DFT results

We ran DFT-r2SCAN on cubic Zn3CuS4 (space group P-43m) (uniaxial [111] strain of +3%) and found that its lattice constant a is 5.360 Å, its density is 4.188 g/cm³, its mean distance to the nearest neighbour is 2.301 Å, its shortest distance from S to its first shell of neighbours is 2.284 Å, its longest distance from S to its first shell of neighbours is 2.347 Å and its mean transverse strain is -0.849 %.

We ran DFT-HSE06 on tetragonal Zr2TiNi4Sb4 (space group I-42m) and found that its calculated least direct gap is 1.16 eV, its calculated band gap with spin-orbit coupling is 0.68 eV and its calculated least direct gap with spin-orbit coupling is 1.14 eV.

When holes in Ba3CaNb2O9 (space group P-3m1) is calculated with HSE06 + SOC, the highest power factor over relaxation time (300 K) is 33 ×10¹⁰ W/(m K² s), the highest power factor over relaxation time (600 K) is 49 ×10¹⁰ W/(m K² s) and the highest power factor over relaxation time (900 K) is 57 ×10¹⁰ W/(m K² s).

When orthorhombic KNaGeO3 (space group Pna21) is calculated with DFT-r2SCAN, the largest longitudinal e is 1.04 C/m², the largest longitudinal d is 17.3 pC/N, the largest shear d is 19.2 pC/N, the size of hydrostatic d is 8.9 pC/N, the largest longitudinal g is 170 mV m/N and the largest thickness coupling k2 is 14.9 %.

We ran DFT-r2SCAN on MnPt4CuGa2 (space group P4/mmm) (remark: elastically unstable) and found that its density is 15 g/cm³.

We ran DFT-r2SCAN on rhombohedral ThPtAl4Ge2 (space group R-3m) and found that its unscreened plasma energy of free electrons is 3.78 eV, its least unscreened plasma energy over polarisations is 2.17 eV, its lowest plasmon is 15.99 eV, its sunlight absorbed by an opaque piece is 48 %, its daylight through a 10 nm film is 20 % and its width of hyperbolic range is 0.06 eV.

We ran r2SCAN + SOC on Fe5RhPd4 (space group P4/mmm) and found that its spin magnetisation is 1.56 T.

When Sr6SeTe5 (space group C2/m) is calculated with DFT-r2SCAN, the hole mass (harmonic mean over directions) is 0.397 m_e.

When La3Pd2Al4 (space group C2/m) is calculated with DFT-r2SCAN, the interband ε2 (0.5 eV) is 71, the interband ε2 (0.75 eV) is 52, the interband ε2 (1 eV) is 41, the interband ε2 (1.25 eV) is 32, the interband ε2 (1.5 eV) is 26 and the interband ε2 (2 eV) is 17.

When recoil-free γ-ray resonance absorption by tin-119 in monoclinic C14H14N2O6Sn (space group C2/c) is calculated with r2SCAN+rVV10, the isomer shift against CaSnO3 or SnO2 (Sn) is 1.30 mm/s, the quadrupole splitting (Sn) is 4.03 mm/s, the field gradient Vzz (Sn) is -48.6 ×10²¹ V/m² and the field gradient's asymmetry (Sn) is 0.08.

When γ-erbium pyrosilicate is calculated with DFT-r2SCAN (remark: 4f moments left out), the net moment is 0.0 μB/atom.

We ran DFT-PBEsol on tetragonal Fr2MoOI5 (space group I4mm) (uniaxial [110] strain of -1.5%) (remark: not the ground state) and found that its largest spin moment on one atom is 0.415 μB, its energy relative to the unstrained cell is 0.280 meV/atom and its uniaxial stress, positive in tension is -0.149 GPa.